r2SCAN+rVV10 run on amorphous C54B46 at 2.838 g/cm³ (remark: a learned potential made the glass) finished: ⟨CN⟩ = 4.296, average bond distance = 1.619 Å, formation energy = 0.427 eV per atom, mean normal stress (positive in compression) = 13.449 GPa